First-principles data

crystal; space group; system; theory; ΔHf [eV/atom]
CaSbF5; No. 15; -; r2SCAN meta-GGA; -3.07
LuScSi2; Amm2; -; PET-OMat-S (machine-learned potential); -0.80
Mo2W2Ir2PtAg; No. 6; 2 + 2 superlattice; SG4; -0.09
bismuth orthoniobate; No. 5; -; SCAN; -2.09